{"formula": "monoclinic LiYO2", "sg": "P21/c", "case": "electrons", "xc": "HSE06 + spin-orbit coupling", "peak relaxation-time-normalized power factor at 300 K [×10¹⁰ W/(m K² s)]": 2.9, "peak relaxation-time-normalized power factor at 600 K [×10¹⁰ W/(m K² s)]": 8.1, "peak relaxation-time-normalized power factor at 900 K [×10¹⁰ W/(m K² s)]": 14}
{"formula": "Ca1 P5 Th4", "sg": "#87", "xc": "r2SCAN", "mass density [g/cm^3]": 7.39, "energy above the convex hull of competing phases [meV atom⁻¹]": 7, "crystal binding energy relative to isolated atoms [eV/atom]": 5.98, "density of states at the Fermi energy [per eV per atom]": 0.42}
{"formula": "In1 K1 Mo1 O8 W1", "sg": "#156", "xc": "HSE06", "computed bandgap [eV]": 5.74}
{"formula": "Sr3InAlSi2", "sg": "Imm2", "case": "(010) surface, 4.8 Å film", "xc": "r2SCAN", "workfunction [eV]": 2.49}
{"formula": "Fm3̄m thorium monoselenide (100) on a P6₃/m silicon nitride (101̄0) substrate", "xc": "r2SCAN+rVV10 with HSE06 band edges", "remark": "this method failed a lab check: a barrier's change between two metals on one substrate", "Schottky barrier height for electrons [eV]": 3.10, "Schottky barrier height for holes [eV]": 2.69}
{"formula": "ScHf2NbCo8", "sg": "R3m", "case": "(01-18) surface", "xc": "r2SCAN", "E_surf [J m⁻²]": 2.49}
{"formula": "La2TiIr3Si4", "sg": "P-4m2", "xc": "r2SCAN", "C11 [GPa]": 193, "C12 [GPa]": 138, "C13 [GPa]": 124, "C33 [GPa]": 217, "C44 [GPa]": 52.2, "C66 [GPa]": 36.2}
{"formula": "As6 Gd1 In17 Se35 Te1", "sg": "#1", "xc": "r2SCAN+rVV10", "mean atomic volume [Å^3/atom]": 27.6}
{"formula": "Ba4 Na1 O12 Ta3", "sg": "#229", "xc": "HSE06+BSE", "ground-state direct-exciton binding energy [eV]": 0.984, "energy of the first bright exciton [eV]": 3.979, "refractive index at 589 nm including excitonic effects": 2.143}
{"formula": "Al3 Fe1 Sc12", "sg": "#65", "xc": "r2SCAN", "magnetization M [Bohr magnetons per atom]": 0.12}
{"formula": "Mg5 O6 Zn1", "sg": "#123", "case": "substitutional Au on the Zn site (Au_Zn), 1/4 substitution", "xc": "PBEsol+U", "remark": "doubtful", "total spin moment ms of the cell [μB]": 0.375, "maximum spin magnetic moment on a single atom [μB]": 0.172}
{"formula": "Ag1 Au1 Ba1 Mg1", "sg": "#160", "xc": "HSE06", "density of states within about 0.2 eV of the Fermi energy [states/eV per atom]": 0.456, "⟨vF⟩ [10⁵ m/s]": 6.887}
{"formula": "Pd1 Si3 Sr1", "sg": "#107", "xc": "r2SCAN", "ρa(300 K) [μΩ·cm]": 18, "ρc(300 K) [μΩ·cm]": 37}
{"formula": "Fe3 Ga1", "sg": "#71", "case": "ε_[010] = +2%, uniaxial", "xc": "PBEsol+DMFT", "largest lasting magnetic moment of any d shell in the paramagnetic regime [μB]": 1.825, "instantaneous d-shell moment (maximum over sites) [μB]": 2.360}
{"formula": "K2LiScBr6", "sg": "Fm-3m", "xc": "HSE06", "computed bandgap [eV]": 4.33}
{"formula": "O3 S1 Zn4", "sg": "#121", "case": "p-type conduction", "xc": "HSE06 + spin-orbit coupling", "S (900 K, doping 1e+18 cm⁻³) [μV K⁻¹]": 825, "S (900 K, doping 1e+19 cm⁻³) [μV K⁻¹]": 627, "S (900 K, doping 1e+20 cm⁻³) [μV K⁻¹]": 429, "S (900 K, doping 1e+21 cm⁻³) [μV K⁻¹]": 235}
{"formula": "As1 Pt8 Y2", "sg": "#38", "xc": "r2SCAN", "shear modulus G [GPa]": 53.5, "tensile modulus [GPa]": 145, "Poisson's ratio": 0.36, "mass density [g/cm^3]": 14.9, "bulk modulus [GPa]": 166, "universal anisotropic index": 0.36}
{"formula": "CaMoO3", "sg": "Pnma", "xc": "HSE06", "E_form [eV/atom]": -2.43, "experimental value": "formation enthalpy = -299.4 kcal/mol (298 K)"}
{"formula": "In1 O6 W1 Y1", "sg": "#102", "case": "p-type conduction", "xc": "r2SCAN + spin-orbit coupling", "S (300 K, doping 1e+18 cm⁻³) [μV K⁻¹]": 606, "S (300 K, doping 1e+19 cm⁻³) [μV K⁻¹]": 408, "S (300 K, doping 1e+20 cm⁻³) [μV K⁻¹]": 217, "S (300 K, doping 1e+21 cm⁻³) [μV K⁻¹]": 64}
{"formula": "As2 Ge1 Sc4 Se1", "sg": "#10", "case": "substitutional Ti on the Sc site (Ti_Sc) (next to 3 As, 1 Ge and 2 Se), Ti doping level: 12.5%", "xc": "r2SCAN", "a [Å]": 6.653, "cell parameter along the b axis [Å]": 3.845, "lattice parameter c [Å]": 6.680, "average distance from the dopant site to its 6 nearest neighbors [Å]": 2.676, "change in average atomic volume [%]": -2.097}
{"formula": "Mn1 Se3 Zn2", "sg": "#9", "xc": "r2SCAN", "incompressibility [GPa]": 61}
{"formula": "Al2 As4 Sr3", "sg": "#15", "xc": "r2SCAN+rVV10", "electric field gradient Vzz at Al [×10²¹ V/m²]": 0.46, "Al quadrupolar asymmetry parameter ηQ": 0.56, "unsigned quadrupole coupling constant (QCC) of Al [MHz]": 1.63, "highest zero-field quadrupole resonance frequency of the Al nuclei [MHz]": 0.463}
{"formula": "gallium(II) selenide", "sg": "#12", "case": "H in an interstitial position (Hᵢ)", "xc": "r2SCAN+rVV10 with HSE06 band edges", "zero-phonon line for electron capture in charge state 0 [eV]": 1.35, "dFC (electron capture, initial charge state 0) [eV]": 1.56}
{"formula": "C₃₆H₃₆N₂O₃Zn", "sg": "#5", "xc": "r2SCAN+rVV10", "electric field gradient Vzz at N [×10²¹ V/m²]": 4.67, "N quadrupolar asymmetry parameter ηQ": 0.45, "unsigned quadrupole coupling constant (QCC) of N [MHz]": 2.31, "highest zero-field quadrupole resonance frequency of the N nuclei [MHz]": 1.99, "electric field gradient Vzz at Zn [×10²¹ V/m²]": -8.84, "Zn quadrupolar asymmetry parameter ηQ": 0.09}
{"formula": "RbAgI2", "sg": "Cmcm", "xc": "r2SCAN + spin-orbit coupling", "energy separation of the spin-split valence bands [meV]": 0.00, "α (VB spin splitting) [eV Å]": 0.00, "spin splitting ΔCB [meV]": 0.00, "spin-splitting parameter α of the conduction band [eV Å]": 0.00}
{"formula": "Ba2GeTe2Se2", "sg": "P21/m", "xc": "r2SCAN+rVV10", "shear modulus G [GPa]": 15, "tensile modulus [GPa]": 38}
{"formula": "O4 Te1 Zn1", "sg": "#14", "case": "neutral O vacancy (V_O), under oxygen-rich conditions", "xc": "r2SCAN", "ΔEf [eV]": 1.42}
{"formula": "H3 Li1 Rh1", "sg": "#221", "xc": "r2SCAN", "E_form [eV/atom]": -0.37}
{"formula": "Bi2 Cs2 O5", "sg": "#1", "xc": "r2SCAN", "remark": "doubtful: this method may have relaxed the cell to another structure than the given one", "me* [m0]": 2.08}
{"formula": "Hg1 P1 Sb1", "sg": "#156", "xc": "PBEsol", "mean atomic volume [Å^3/atom]": 23.2}
{"formula": "Au1 Ba2 Pd1 Sb2", "sg": "#187", "xc": "r2SCAN+rVV10", "electric field gradient Vzz at Ba [×10²¹ V/m²]": -3.37, "Ba quadrupolar asymmetry parameter ηQ": 0.00, "unsigned quadrupole coupling constant (QCC) of Ba [MHz]": 19.2, "highest zero-field quadrupole resonance frequency of the Ba nuclei [MHz]": 9.60, "electric field gradient Vzz at Pd [×10²¹ V/m²]": 5.88, "Pd quadrupolar asymmetry parameter ηQ": 0.00}
{"formula": "MgCd3SeTe3", "sg": "P3m1", "case": "+1.5% uniaxial strain along [11-20]", "xc": "LAK", "E_strained − E_unstrained [meV atom⁻¹]": 0.963, "uniaxial stress (tension positive) [GPa]": 0.594}